Calculated properties

DFT-r2SCAN gives MgCu2SnSe2S2 (space group P222) (2 + 2 superlattice) an average bond length from Se to its 4 closest atoms of 2.495 Å.